r2SCAN+rVV10 with HSE06 band edges predicts that O substituting for Se (O_Se) in 2H-WSe2 (defect formation energy minimized over growth conditions) has a ΔHf (EF = E_VBM + Eg/2) of 0.67 eV.
r2SCAN with HSE06 band edges predicts that Sr on Ag's site in AgZn2AlSe4 [I-42m] (in the growth that favours it most) has a ΔHf (EF = E_VBM + Eg/2) of 1.77 eV.
r2SCAN+rVV10 with HSE06 band edges gives Li on Cd's site in CdSnAsP [I212121] (in the growth that favours it most) a ΔHf (EF = E_VBM + Eg/2) of 0.59 eV.
r2SCAN+rVV10 with HSE06 band edges gives F substituting for Te (F_Te) in Mg3TeSe2 [Cc] (defect formation energy minimized over growth conditions) a ΔHf (EF = E_VBM + Eg/2) of 1.35 eV.
r2SCAN with HSE06 band edges gives Sb on Ge's site in Dy3AgGeS7 [P63] (in the growth that favours it most) a ΔHf (EF = E_VBM + Eg/2) of 1.39 eV.
r2SCAN with HSE06 band edges predicts that a native Bi interstitial (Bi_i) in SnBi12O20 [I23] (defect formation energy minimized over growth conditions) (remark: further charges may be stable) has a ΔHf (EF = E_VBM + Eg/2) of 1.94 eV.
r2SCAN with HSE06 band edges gives F substituting for Te (F_Te) in Ga2Cu2TeS3 [C2] (defect formation energy minimized over growth conditions) a ΔHf (EF = E_VBM + Eg/2) of 1.39 eV.
r2SCAN+rVV10 with HSE06 band edges predicts that Tm substituting for Sb (Tm_Sb) in Sb2Te2S [R-3m] (defect formation energy minimized over growth conditions) has a ΔHf (EF = E_VBM + Eg/2) of 0.93 eV.
r2SCAN with HSE06 band edges gives a Sb vacancy (V_Sb) in PdCuSbS3 [P2_12_12_1] (defect formation energy minimized over growth conditions) (remark: further charges may be stable) a ΔHf (EF = E_VBM + Eg/2) of 1.52 eV.
r2SCAN with HSE06 band edges gives As substituting for Ge (As_Ge) in Sr2GeO4 [Fddd] (defect formation energy minimized over growth conditions) a ΔHf (EF = E_VBM + Eg/2) of -0.44 eV.
r2SCAN with HSE06 band edges gives Ni substituting for Zn (Ni_Zn) in Zn2GeSiN4 [I-4] (2c site at fractional coordinates (0, 0.5, 0.25), chemical potentials from the compound's predicted decomposition products) a ΔHf (EF = E_VBM + Eg/2) of 2.56 eV.
r2SCAN with HSE06 band edges gives Zr substituting for La (Zr_La) in CuLaOSe [P4/nmm] (defect formation energy minimized over growth conditions) (remark: further charges may be stable) a ΔHf (EF = E_VBM + Eg/2) of 1.48 eV.
r2SCAN+rVV10 with HSE06 band edges gives Sb substituting for Te (Sb_Te) in AlAgTe2 [I-42d] (defect formation energy minimized over growth conditions) a ΔHf (EF = E_VBM + Eg/2) of 0.62 eV.
r2SCAN with HSE06 band edges gives a H interstitial defect (H_i) in hexagonal GaInO3 (defect formation energy minimized over growth conditions) a ΔHf (EF = E_VBM + Eg/2) of 0.02 eV.
r2SCAN with HSE06 band edges predicts that a H interstitial defect (H_i) in PbUO8Se2 [Pmc2_1] (defect formation energy minimized over growth conditions) has a ΔHf (EF = E_VBM + Eg/2) of 0.67 eV.
r2SCAN with HSE06 band edges predicts that N on As's site in PtAs2 [Pa-3] (in the growth that favours it most) has a ΔHf (EF = E_VBM + Eg/2) of 3.33 eV.
r2SCAN with HSE06 band edges predicts that Zr substituting for Sc (Zr_Sc) in Sc3YO6 [P2_1/m] (2e position (0.68, 0.25, 0.01), grown under conditions most conducive to this defect) has a ΔHf (EF = E_VBM + Eg/2) of -1.96 eV.
r2SCAN with HSE06 band edges gives Mg on Cu's site in CuGeAsS [R3m] (in the growth that favours it most) a ΔHf (EF = E_VBM + Eg/2) of 0.80 eV.
r2SCAN with HSE06 band edges predicts that F on O's site in CaCo2O4 [Pnma] (site 4c at 0.3 0.25 0.85, in the growth that favours it most) (remark: further charges may be stable) has a ΔHf (EF = E_VBM + Eg/2) of 1.82 eV.
r2SCAN+rVV10 with HSE06 band edges predicts that In on Sn's site in BiSnBS4 [P21] (in the growth that favours it most) (remark: further charges may be stable) has a ΔHf (EF = E_VBM + Eg/2) of 0.94 eV.
r2SCAN with HSE06 band edges predicts that a native O interstitial (O_i) in ZnMg3O4 [Cm] (defect formation energy minimized over growth conditions) has a ΔHf (EF = E_VBM + Eg/2) of 2.60 eV.
r2SCAN with HSE06 band edges gives antisite S on the Se sublattice (S_Se) in HgCu2SiSe2S2 [Fmm2] (defect formation energy minimized over growth conditions) a ΔHf (EF = E_VBM + Eg/2) of 0.09 eV.
r2SCAN with HSE06 band edges gives F substituting for O (F_O) in CaP4O11 [Cmce] (8f position, fractional coordinates 0, 0.13, 0.4, synthesis conditions most favouring the defect) a ΔHf (EF = E_VBM + Eg/2) of 1.00 eV.
r2SCAN with HSE06 band edges gives a Cu interstitial defect (Cu_i) in orthorhombic YF3 (defect formation energy minimized over growth conditions) (remark: further charges may be stable) a ΔHf (EF = E_VBM + Eg/2) of 3.27 eV.
r2SCAN with HSE06 band edges gives Li substituting for Ca (Li_Ca) in baghdadite (ZrCa3Si2O9) (4e position (0.36, 0.08, 0.39), grown under conditions most conducive to this defect) (remark: further charges may be stable) a ΔHf (EF = E_VBM + Eg/2) of 0.18 eV.
r2SCAN with HSE06 band edges gives N substituting for O (N_O) in SnBiSbO6 [P-31c] (defect formation energy minimized over growth conditions) a ΔHf (EF = E_VBM + Eg/2) of 2.80 eV.
r2SCAN with HSE06 band edges predicts that Mg substituting for Al (Mg_Al) in AlInN2 [I-42d] (host decomposition products as atomic reservoirs) has a ΔHf (EF = E_VBM + Eg/2) of 1.39 eV.
r2SCAN+rVV10 with HSE06 band edges predicts that Li substituting for Hg (Li_Hg) in HgMgSe2 [P-4m2] (defect formation energy minimized over growth conditions) has a ΔHf (EF = E_VBM + Eg/2) of 0.37 eV.
r2SCAN with HSE06 band edges gives N substituting for O (N_O) in scheelite-type MoSrO4 (defect formation energy minimized over growth conditions) (remark: further charges may be stable) a ΔHf (EF = E_VBM + Eg/2) of 2.47 eV.
r2SCAN with HSE06 band edges gives an O vacancy (V_O) in SrBa3O4 [Cmmm] (4i site, fractional coordinates 0, 0.26, 0, growth regime where this defect forms most readily) (remark: further charges may be stable) a ΔHf (EF = E_VBM + Eg/2) of -1.49 eV.
r2SCAN with HSE06 band edges predicts that Co substituting for Be (Co_Be) in β-BeO (defect formation energy minimized over growth conditions) has a ΔHf (EF = E_VBM + Eg/2) of 1.55 eV.
r2SCAN with HSE06 band edges predicts that a Pt vacancy (V_Pt) in PtLa2BaO5 [P4/mbm] (defect formation energy minimized over growth conditions) (remark: further charges may be stable) has a ΔHf (EF = E_VBM + Eg/2) of 0.03 eV.